compound & symmetry & case & functional & highest power factor over relaxation time (300 K) [×10¹⁰ W/(m K² s)] & highest power factor over relaxation time (600 K) [×10¹⁰ W/(m K² s)] & highest power factor over relaxation time (900 K) [×10¹⁰ W/(m K² s)] \\
\hline
Mg3N2 & No. 167 & holes & r²SCAN with spin–orbit coupling & 19 & 42 & 53 \\
Er(OH)2Cl & No. 11 & holes & HSE06 & 7.9 & 21 & 35 \\